First-principles data

| Crystal | Symmetry | Theory | Result |
|---|---|---|---|
| CaAgAs | P-62m | MACE-MPA-0+D3(BJ) (machine-learned potential) | cell volume V (Z = 3) 187.2 Å³ |
| filled skutterudite BaFe4Sb12 | - | PBE | cell volume V 791.0 Å³; number of formula units Z 2 |
| In6N5As | #157 | GFN1-xTB (tight binding) | cell volume V 221.5 Å³; number of formula units Z 1; volume per atom 18.46 Å³ |
| ErAgIn | #189 | MACE-MPA-0 (machine-learned potential) | cell volume V (9 atoms) 213.1 Å³ |
| Ta2Os2Si | P-3m1 | r2SCAN | cell volume V 85.00 Å³; number of atoms in the cell 5 |
| In5N2As3 | #5 | r2SCAN | cell volume V (20 atoms) 448.1 Å³; volume per atom 22.40 Å³ |
| CrAl5 | #182 | LDA | cell volume V 168.5 Å³; number of atoms in the cell 12 |
| Ag3SnTe4 | #31 | PBEsol | cell volume V 504.1 Å³; number of formula units Z 2 |
| Li2Ca2SiTe | #14 | r2SCAN | cell volume V 553.4 Å³; number of formula units Z 4 |
| diamond cubic Sn | - | LDA | cell volume V (8 atoms) 274.9 Å³; volume per atom 34.36 Å³ |
| HgBe4Se5 | Pna21 | r2SCAN | cell volume V (40 atoms) 765.6 Å³; volume per atom 19.14 Å³ |
| Mg2PdAl | P63/mmc | EAM (force field) | cell volume V (8 atoms) 160.5 Å³ |
| BaSnO3 | #63 | r2SCAN | cell volume V 291.7 Å³; number of formula units Z 4 |
| rutile NbO2 | - | SevenNet-0 (machine-learned potential) | cell volume V 73.30 Å³; number of atoms in the cell 6 |
| SnGeSeTe | #160 | PBEsol | cell volume V (hexagonal axes) 314.6 Å³; number of atoms in the cell 12 |
| ZnCd3SSeTe2 | #8 | revPBE0 | cell volume V 480.5 Å³; number of atoms in the cell 16 |